Computed values

H₃Mo₂Re₂ [Pbam, No. 55] by r2SCAN -> volume of the unit cell (14 atoms) 131.5 Å³, volume per atom 9.390 Å³
BSbSi₂ [I-42d, No. 122] by PBEsol -> volume of the unit cell 292.8 Å³, number of formula units Z 4
CuIr₃ [P4/mmm, No. 123] by HSE06 -> volume of the unit cell 54.06 Å³, number of formula units Z 1
Tm6Ni3Zn2 [Imm2] by r2SCAN -> volume of the unit cell (22 atoms) 462.0 Å³, volume per atom 21.00 Å³
LaYMo2O8 [I-4m2] by PBEsol -> volume of the unit cell 359.4 Å³, number of atoms in the cell 24
Ni5Pd3 [I4/mmm] by EAM (force field) -> volume of the unit cell 201.9 Å³, number of formula units Z 2
InNa₃O₈P₂ [C2/m, No. 12] by r2SCAN -> volume of the unit cell (28 atoms) 331.5 Å³
InSn [Imma, No. 74] by vdW-DF2 (remark: doubtful: it relaxed to a cell whose proportions differ from the given one's by over 8%) -> volume of the unit cell 546.6 Å³, number of formula units Z 8, volume per atom 34.16 Å³
KNaO [P4/nmm, No. 129] by r2SCAN -> volume of the unit cell (6 atoms) 97.14 Å³
Mg4SiS6 [Cc] by r2SCAN -> volume of the unit cell (44 atoms) 949.5 Å³
In₂Sr [P6₃/mmc, No. 194] by r2SCAN -> volume of the unit cell (Z = 2) 178.7 Å³
As₂O₅ [P2₁/c, No. 14] by r2SCAN+rVV10 -> volume of the unit cell 623.8 Å³, number of atoms in the cell 56, volume per atom 11.14 Å³
AuMg₄Sn [I422, No. 97] by SCAN -> volume of the unit cell (Z = 2) 257.6 Å³
SSe₃Sn₃Te₂ [P3m1, No. 156] by rev-vdW-DF2 -> volume of the unit cell 253.4 Å³, number of formula units Z 1
BeHg₃S₄ [P-43m, No. 215] by r2SCAN -> volume of the unit cell (Z = 1) 180.8 Å³
B1 CaO by MS2 -> volume of the unit cell (8 atoms) 111.2 Å³